First-principles data

## Cs2K4I5Br in No. 38
r2SCAN results
unit cell volume: 1175 Å³
number of atoms in the cell: 24

## SeS3 in No. 229
PBEsol+D3(BJ) results
cell volume: 137.7 Å³
number of atoms in the cell: 8
volume per atom: 17.21 Å³

## BaTi(BO3)2 in R-3m
r2SCAN results
unit-cell volume (hexagonal axes, Z = 3): 358.5 Å³

## CsCdBr3 in P63/mmc
r2SCAN results
unit-cell volume (10 atoms): 352.9 Å³
volume per atom: 35.29 Å³

## ZrAuAl2 in P4/mmm
PBEsol results
volume of the conventional unit cell (Z = 1): 68.41 Å³

## Pd4Ag3Hg in No. 47
r2SCAN results
cell volume: 131.2 Å³
number of formula units Z: 1

## MoSiC2 in No. 31
MACE-MPA-0 (machine-learned potential) results
cell volume (Z = 2): 92.78 Å³
volume per atom: 11.60 Å³

## CaMgB2O5 in P21/c
HSE06 results
volume of the unit cell: 737.3 Å³
number of atoms in the cell: 72
volume per atom: 10.24 Å³

## CeRuGa2 in No. 63
r2SCAN results
unit-cell volume (Z = 4): 296.2 Å³

## WNbMo3 in No. 160
vdW-DF-cx results
volume of the unit cell (hexagonal axes): 237.9 Å³
number of atoms in the cell: 15
volume per atom: 15.86 Å³

## K2PbSSe in No. 11
PET-OMat-S (machine-learned potential) results
cell volume: 378.8 Å³
number of formula units Z: 2
volume per atom: 37.88 Å³

## KCoO2 in P41212
r2SCAN+U results
unit-cell volume (Z = 4): 245.0 Å³
volume per atom: 15.31 Å³